DFT results

Ti2Bi (space group I4/mmm) by PET-MAD-S 1.6 (machine-learned potential) => volume of the unit cell (12 atoms) 247.1 Å³
Zr2Ir2SiGe (space group Pmn2_1, orthorhombic) by hybrid DFT (HSE06) => unit cell volume (12 atoms) 195.0 Å³, volume per atom 16.25 Å³
V3Zn6Al2Ga (space group C2/m) by r2SCAN+SOC => unit cell volume 329.1 Å³, number of atoms in the cell 24
Cr4SiN3 (space group P6_3/mmc, hexagonal) by DFT (PBEsol) (remark: not the ground state; doubtful) => cell volume (Z = 2) 152.5 Å³
cubic KCaF3 by PBEsol+D3(BJ) => unit cell volume (5 atoms) 83.38 Å³
GdPt2Cd5 (space group Amm2, orthorhombic) by DFT (r2SCAN) => unit cell volume (Z = 2) 340.8 Å³
ScW3ReB5 (space group Cmcm, orthorhombic) by DFT (r2SCAN) => unit cell volume (Z = 4) 420.8 Å³
BiInP2 (space group Cm, monoclinic) by DFT (PBEsol) => conventional cell volume (Z = 6) 597.2 Å³
Ta2NbWGe2Si6 (space group I4mm, tetragonal) by DFT (r2SCAN) => volume of the unit cell (Z = 2) 351.7 Å³
YRu2Ga2B (space group P4/mmm, tetragonal) by vdW-DF3-opt1 => unit cell volume (6 atoms) 92.44 Å³
CdZnHg2STe3 (space group Amm2, orthorhombic) by Stillinger-Weber (force field) => cell volume V 480.4 Å³, number of formula units Z 2, volume per atom 30.03 Å³
ScTi6V (space group P-6m2) by DFT (PBEsol) => unit cell volume 134.9 Å³, number of formula units Z 1
Au3BiTe4 (space group C2/m, monoclinic) by DFT (r2SCAN) => volume of the conventional unit cell (Z = 2) 442.5 Å³
TaMo5 (space group P-1, triclinic) by DFT (PBEsol) => volume of the conventional unit cell 93.97 Å³, number of atoms in the cell 6
In4Al2PAs5 (space group P3m1, trigonal) by DFT (r2SCAN) => cell volume V 312.9 Å³, number of atoms in the cell 12
SnSiC2 (space group P6_3mc, hexagonal) by DFT (r2SCAN) => conventional cell volume 105.4 Å³, number of formula units Z 2
GaAl3B2P6 (space group Cm) by PET-MAD-S 1.6 (machine-learned potential) => cell volume (24 atoms) 415.2 Å³
ScYAl4N6 (space group Cm, monoclinic) by rev-vdW-DF2 => volume of the unit cell 291.3 Å³, number of atoms in the cell 24
Li4H16PN3C4O12 (space group P1, triclinic) by r2SCAN+D3(BJ) => volume of the conventional unit cell (40 atoms) 356.5 Å³
Rb2ScCl5 (space group P4/mmm, tetragonal) by r2SCAN+rVV10 => unit cell volume (8 atoms) 251.6 Å³
delafossite AgYbO2 by DFT (r2SCAN) => cell volume (hexagonal axes, 12 atoms) 189.4 Å³
MoRuGe2 (space group P21) by DFT (PBEsol) => unit cell volume 116.6 Å³, number of formula units Z 2
CaAuIn2 (space group Cmcm, orthorhombic) by r2SCAN+rVV10 => cell volume V (16 atoms) 371.8 Å³
LiO (space group P4_2/mnm, tetragonal) by DFT (PBEsol) => cell volume (8 atoms) 77.22 Å³